{"formula": "barium calcium tungstate", "sg": "C2/m", "xc": "PET-OMat-S (machine-learned potential)", "unit cell volume [Å³]": 309.1, "number of atoms in the cell": 20}
{"formula": "Y2NiGe6", "sg": "Amm2", "xc": "DFT (r2SCAN)", "unit cell volume (18 atoms) [Å³]": 344.2}
{"formula": "boron iodide", "sg": "P6_3/m", "xc": "rVV10", "unit cell volume (Z = 2) [Å³]": 297.8}
{"formula": "ScZr3Co2", "sg": "Fd-3m", "xc": "DFT (r2SCAN)", "unit cell volume [Å³]": 1779, "number of formula units Z": 16, "volume per atom [Å³]": 18.53}
{"formula": "CsCrO2", "sg": "Fd-3m", "xc": "r2SCAN+rVV10", "unit cell volume [Å³]": 614.0, "number of atoms in the cell": 32}
{"formula": "zinc germanium arsenide", "sg": "P-4m2", "xc": "hybrid DFT (HSE06)", "unit cell volume [Å³]": 90.92, "number of atoms in the cell": 4}
{"formula": "TiWO5", "sg": "Pm", "xc": "RPBE", "unit cell volume [Å³]": 95.14, "number of atoms in the cell": 7}
{"formula": "In4NSb3", "sg": "P3m1", "xc": "r2SCAN+SOC", "unit cell volume [Å³]": 239.7, "number of formula units Z": 1}
{"formula": "WCr3P6Sb2", "sg": "Cm", "xc": "DFT (r2SCAN)", "unit cell volume (Z = 2) [Å³]": 362.2}
{"formula": "MnRh2Al3", "sg": "P4/mmm", "xc": "rMS-RPBEl", "unit cell volume [Å³]": 80.09, "number of formula units Z": 1, "volume per atom [Å³]": 13.35}
{"formula": "Mo2As3P", "sg": "Cm", "xc": "DFT (r2SCAN)", "unit cell volume [Å³]": 195.8, "number of atoms in the cell": 12, "volume per atom [Å³]": 16.32}
{"formula": "KAgSiF6", "sg": "P312", "xc": "DFT (r2SCAN)", "unit cell volume [Å³]": 142.6, "number of atoms in the cell": 9, "volume per atom [Å³]": 15.85}
{"formula": "PdPt3Sn8", "sg": "Pm-3m", "xc": "DFT-PBEsol", "unit cell volume [Å³]": 269.6, "number of formula units Z": 1}
{"formula": "Cd3ZnS4", "sg": "R3m", "xc": "Stillinger-Weber (force field)", "unit cell volume (hexagonal axes) [Å³]": 562.3, "number of atoms in the cell": 24, "volume per atom [Å³]": 23.43}
{"formula": "Lu2S2Te", "sg": "Immm", "xc": "hybrid DFT (HSE06)", "unit cell volume (10 atoms) [Å³]": 285.5}
{"formula": "TiMoN2", "sg": "P3m1", "xc": "AM05", "unit cell volume [Å³]": 115.8, "number of atoms in the cell": 12}
{"formula": "Y2Ru2Zn", "sg": "C2/c", "xc": "DFT (r2SCAN)", "unit cell volume (20 atoms) [Å³]": 400.0}
{"formula": "beta-copper(II) pyrovanadate", "sg": "C2/c", "xc": "DFT (r2SCAN)", "unit cell volume (Z = 4) [Å³]": 584.8}
{"formula": "Ga4Sc3AlO12", "sg": "P1", "xc": "DFT-PBEsol", "unit cell volume [Å³]": 225.2, "number of formula units Z": 1}
{"formula": "cerium oxytelluride", "sg": "I4/mmm", "xc": "MACE-MPA-0 (machine-learned potential)", "unit cell volume [Å³]": 210.3, "number of formula units Z": 2, "volume per atom [Å³]": 21.03}
{"formula": "Ti3Rh", "sg": "Pm-3m", "xc": "DFT (LDA)", "unit cell volume (Z = 1) [Å³]": 60.03}
{"formula": "Sr3Ce2UN6", "sg": "C2/m", "xc": "DFT (r2SCAN)", "unit cell volume (24 atoms) [Å³]": 409.0}
{"formula": "LiYS2", "sg": "I4_1/amd", "xc": "DFT (LDA)", "unit cell volume [Å³]": 307.7, "number of atoms in the cell": 16, "volume per atom [Å³]": 19.23}
{"formula": "FrBaNbS4", "sg": "P21/m", "xc": "r2SCAN+rVV10", "unit cell volume [Å³]": 450.4, "number of formula units Z": 2}